Calculations on Ba5Sb2O2 [P4/mmm] with HSE06 with spin–orbit coupling yield a undoped Seebeck coefficient (600 K) of -20 μV/K and a undoped Seebeck coefficient (900 K) of -33 μV/K.